Computed values

* HfRh₃ intermetallic (Pm3̄m): PBE unit cell volume (Z = 1) 61.43 Å³, volume per atom 15.36 Å³
* thallium aluminum hydride (Tl₂AlH₅) (P4/mmm): LDA unit cell volume 112.6 Å³, number of atoms in the cell 8
* Li2CuAs (P63/mmc): r²SCAN unit cell volume 118.3 Å³, number of atoms in the cell 8
* neodymium manganese nitride (NdMnN₂) (Pmmn): r²SCAN unit cell volume (8 atoms) 103.0 Å³
* lanthanum iron germanide (LaFeGe₃) (I4mm): optB88-vdW unit cell volume 193.5 Å³, number of atoms in the cell 10, volume per atom 19.35 Å³
* silver lithium manganese sulfide (AgLiMnS₂) (I4̄m2): SevenNet-0 (machine-learned potential) (remark: not the ground state) unit cell volume (10 atoms) 183.0 Å³
* vanadium rhodium arsenide (VRhAs) (Pnma): r²SCAN unit cell volume (Z = 4) 176.3 Å³, volume per atom 14.69 Å³
* CuAuSn intermetallic (P4₂/mmc): HSE06 unit cell volume 116.6 Å³, number of atoms in the cell 6
* CdZnO2 (I-42d): r2SCAN+D3(BJ)-ATM unit cell volume 219.6 Å³, number of formula units Z 4
* cadmium zinc selenide (CdZnSe₂) (Cm): PBEsol unit cell volume 401.0 Å³, number of atoms in the cell 16
* LiGa2 (Fm-3m): r²SCAN unit cell volume (Z = 4) 204.7 Å³
* InGa₂PSb₂ (Imm2): PBEsol unit cell volume (12 atoms) 328.9 Å³, volume per atom 27.41 Å³
* BaGa2Sb2 (Pnma): r2SCAN+rVV10 unit cell volume 1163 Å³, number of atoms in the cell 40
* BaSiSe₃ (C2/m): PET-OMAD-S (machine-learned potential) unit cell volume (Z = 4) 557.1 Å³
* NbMnIn intermetallic (P6₃/mmc): MACE-MPA-0 (machine-learned potential) unit cell volume (6 atoms) 105.9 Å³
* rubidium sodium sulfide (RbNaS) (P4/nmm): HSE06 unit cell volume (Z = 2) 167.9 Å³
* hafnium zirconium nitride (HfZr₃N) (Pm3̄m): r²SCAN unit cell volume 94.15 Å³, number of atoms in the cell 5
* cesium lithium tin nitride (CsLiSnN₂) (P4̄m2): PBEsol unit cell volume (Z = 1) 94.99 Å³, volume per atom 19.00 Å³
* InTeI (P2₁/c): rev-vdW-DF2 unit cell volume (Z = 4) 447.4 Å³
* tantalum platinum telluride (TaPtTe₄) (P2/m): optB88-vdW unit cell volume (6 atoms) 175.3 Å³, volume per atom 29.22 Å³
* SiSn (Pmm2): PBE unit cell volume 222.7 Å³, number of formula units Z 4
* DyCl3 (C2/m): r2SCAN+rVV10 unit cell volume (Z = 4) 476.3 Å³, volume per atom 29.77 Å³
* iron hydride (FeH₃) (Pm3̄m): r²SCAN unit cell volume 18.92 Å³, number of atoms in the cell 4
* chromium niobium hafnium nitride (CrNbHfN₃) (P3m1): PBEsol (remark: not the ground state) unit cell volume 60.77 Å³, number of atoms in the cell 6